Computed values

r2SCAN+rVV10 with HSE06 band edges gives Na₂S(111) on Fe₃Al₂Si₃(001) a valence band discontinuity ΔEv (positive if higher in Na₂S) of -3.17 eV and a conduction band discontinuity ΔEc (positive if higher in Na₂S) of -0.59 eV.
r2SCAN+rVV10 with HSE06 band edges predicts that BeTe(110) on tetragonal PbTiO₃(100) has a valence band discontinuity ΔEv (positive if higher in BeTe) of 1.41 eV and a conduction band discontinuity ΔEc (positive if higher in BeTe) of 0.936 eV.
r2SCAN+rVV10 with HSE06 band edges predicts that MgO₂H₂(0001) on 6H SiC(0001)B has a valence band discontinuity ΔEv (positive if higher in MgO₂H₂) of -4.16 eV and a conduction band discontinuity ΔEc (positive if higher in MgO₂H₂) of -0.535 eV.
r2SCAN+rVV10 with HSE06 band edges predicts that YVO₄(100) on KHoS₂(0001) (remark: 4f levels left out) has a valence band discontinuity ΔEv (positive if higher in YVO₄) of -3.87 eV and a conduction band discontinuity ΔEc (positive if higher in YVO₄) of -2.59 eV.
r2SCAN+rVV10 with HSE06 band edges gives GaS(0001) on Zn₂SnO₄(101) [spinel (111)] a valence band discontinuity ΔEv (positive if higher in GaS) of -0.539 eV and a conduction band discontinuity ΔEc (positive if higher in GaS) of -1.08 eV.
r2SCAN+rVV10 with HSE06 band edges gives GeAsSe(001) on HfO₂(001) (Pbca) a valence band discontinuity ΔEv (positive if higher in GeAsSe) of 2.04 eV and a conduction band discontinuity ΔEc (positive if higher in GeAsSe) of -1.69 eV.
r2SCAN+rVV10 with HSE06 band edges predicts that Im-3 IrP3(100) on Cmc21 SrBi2Ta2O9(100) has a valence band discontinuity ΔEv (positive if higher in IrP₃) of 3.76 eV and a conduction band discontinuity ΔEc (positive if higher in IrP₃) of 0.72 eV.
r2SCAN+rVV10 with dielectric-dependent hybrid r2SCAN band edges gives cubic CdS(110) on CuAlTe₂(110), lattice match 4 (remark: this method missed its lab check) a valence band discontinuity ΔEv (positive if higher in CdS) of -1.59 eV and a conduction band discontinuity ΔEc (positive if higher in CdS) of -1.22 eV.
r2SCAN+rVV10 with HSE06 band edges gives TbN(100) on NbFeSb(110) (remark: 4f levels left out) a valence band discontinuity ΔEv (positive if higher in TbN) of -0.51 eV and a conduction band discontinuity ΔEc (positive if higher in TbN) of -1.04 eV.
r2SCAN+rVV10 with HSE06 band edges predicts that SrAgP(101̄2) on Cs₂S(001) has a valence band discontinuity ΔEv (positive if higher in SrAgP) of 2.29 eV and a conduction band discontinuity ΔEc (positive if higher in SrAgP) of 0.01 eV.
r2SCAN+rVV10 with HSE06 band edges gives I4/mcm AgAuF4(100) on P63mc InN(10-10) a valence band discontinuity ΔEv (positive if higher in AgAuF₄) of -1.03 eV and a conduction band discontinuity ΔEc (positive if higher in AgAuF₄) of 0.59 eV.
r2SCAN+rVV10 with dielectric-dependent hybrid r2SCAN band edges gives ZnTe(100) on InAs(100), lattice match 3 a valence band discontinuity ΔEv (positive if higher in ZnTe) of 0.04 eV.
r2SCAN+rVV10 with HSE06 band edges gives Cu₂CdSnTe₄(103) on monoclinic Ga₂O₃(100) a valence band discontinuity ΔEv (positive if higher in Cu₂CdSnTe₄) of 3.02 eV and a conduction band discontinuity ΔEc (positive if higher in Cu₂CdSnTe₄) of -0.631 eV.
r2SCAN+rVV10 with HSE06 band edges predicts that P-3m1 CaZn2P2(0001) on Pm-3m CsPbF3(100) has a valence band discontinuity ΔEv (positive if higher in CaZn₂P₂) of 1.80 eV and a conduction band discontinuity ΔEc (positive if higher in CaZn₂P₂) of 0.535 eV.
r2SCAN+rVV10 with HSE06 band edges gives CaZn₂P₂(0001) on ZrSiO₄(100) a valence band discontinuity ΔEv (positive if higher in CaZn₂P₂) of 4.41 eV and a conduction band discontinuity ΔEc (positive if higher in CaZn₂P₂) of -0.58 eV.
r2SCAN+rVV10 with HSE06 band edges gives R-3m Cs2O(0001) on R3m KBrO3(11-20) a valence band discontinuity ΔEv (positive if higher in Cs₂O) of 4.02 eV and a conduction band discontinuity ΔEc (positive if higher in Cs₂O) of 1.50 eV.
r2SCAN+rVV10 with HSE06 band edges predicts that BaSe(100) on BaTiF₆(101̄0) has a valence band discontinuity ΔEv (positive if higher in BaSe) of 5.76 eV and a conduction band discontinuity ΔEc (positive if higher in BaSe) of 1.79 eV.
r2SCAN+rVV10 with HSE06 band edges gives CaIr₂P₂(101̄0) on tetragonal HfO₂(101) a valence band discontinuity ΔEv (positive if higher in CaIr₂P₂) of 4.04 eV and a conduction band discontinuity ΔEc (positive if higher in CaIr₂P₂) of -1.60 eV.
r2SCAN+rVV10 with HSE06 band edges predicts that CuInS₂(110) on GaAs(110) has a valence band discontinuity ΔEv (positive if higher in CuInS₂) of -0.540 eV and a conduction band discontinuity ΔEc (positive if higher in CuInS₂) of -0.658 eV.
r2SCAN+rVV10 with HSE06 band edges predicts that HfGeO₄(001) on ScAlCO(011̄2) has a valence band discontinuity ΔEv (positive if higher in HfGeO₄) of -4.41 eV and a conduction band discontinuity ΔEc (positive if higher in HfGeO₄) of 0.665 eV.
r2SCAN+rVV10 with HSE06 band edges predicts that K₂S₃(100) on cubic GeTe(110), lattice match 2 has a valence band discontinuity ΔEv (positive if higher in K₂S₃) of -2.04 eV and a conduction band discontinuity ΔEc (positive if higher in K₂S₃) of 0.0465 eV.
r2SCAN+rVV10 gives cubic GaN(111)A on BP(111)B, lattice match 3 (remark: not checked against measurements) a valence band discontinuity ΔEv (positive if higher in GaN) of -1.51 eV and a conduction band discontinuity ΔEc (positive if higher in GaN) of -0.74 eV.
r2SCAN+rVV10 with HSE06 band edges predicts that KAgO(110) on TiO₂(101) (I4₁/amd) has a valence band discontinuity ΔEv (positive if higher in KAgO) of 0.06 eV and a conduction band discontinuity ΔEc (positive if higher in KAgO) of -0.57 eV.
r2SCAN+rVV10 with HSE06 band edges predicts that CaGeN₂(101) on Rb₂Te(111) has a valence band discontinuity ΔEv (positive if higher in CaGeN₂) of 0.189 eV and a conduction band discontinuity ΔEc (positive if higher in CaGeN₂) of 1.68 eV.
HSE06 hybrid DFT gives CuInS₂(101) on ZnSnP₂(101), lattice match 2 (remark: this method missed its lab check) a valence band discontinuity ΔEv (positive if higher in CuInS₂) of -0.25 eV and a conduction band discontinuity ΔEc (positive if higher in CuInS₂) of -0.78 eV.
r2SCAN+rVV10 gives I-42d AgInS2(110) on I-42d ZnGeAs2(110) (remark: not checked against measurements) a valence band discontinuity ΔEv (positive if higher in AgInS₂) of -0.75 eV and a conduction band discontinuity ΔEc (positive if higher in AgInS₂) of -0.56 eV.
r2SCAN+rVV10 with HSE06 band edges predicts that BaZrO₃(100) on Cu₂CdSnTe₄(001) has a valence band discontinuity ΔEv (positive if higher in BaZrO₃) of -2.12 eV and a conduction band discontinuity ΔEc (positive if higher in BaZrO₃) of 2.05 eV.
r2SCAN+rVV10 with HSE06 band edges gives InSe(0001) (P6₃/mmc) on GaAs(111)B a valence band discontinuity ΔEv (positive if higher in InSe) of -1.38 eV and a conduction band discontinuity ΔEc (positive if higher in InSe) of -1.57 eV.
r2SCAN+rVV10 with HSE06 band edges predicts that P4mm PbTiO3(210) on I4/mmm Ba2PbO4(001) has a valence band discontinuity ΔEv (positive if higher in PbTiO₃) of 1.50 eV and a conduction band discontinuity ΔEc (positive if higher in PbTiO₃) of 1.95 eV.
r2SCAN+rVV10 with HSE06 band edges gives Si₂CN₄(100) on ferroelectric orthorhombic HfO₂(110) a valence band discontinuity ΔEv (positive if higher in Si₂CN₄) of 0.942 eV and a conduction band discontinuity ΔEc (positive if higher in Si₂CN₄) of 0.670 eV.
r2SCAN+rVV10 with HSE06 band edges predicts that Si(111) on HfSe₂(0001) has a valence band discontinuity ΔEv (positive if higher in Si) of -0.06 eV and a conduction band discontinuity ΔEc (positive if higher in Si) of 0.06 eV.
r2SCAN+rVV10 with HSE06 band edges gives BaCu₂O₂(100) on CaNb₂O₆(100) a valence band discontinuity ΔEv (positive if higher in BaCu₂O₂) of 2.39 eV and a conduction band discontinuity ΔEc (positive if higher in BaCu₂O₂) of -0.313 eV.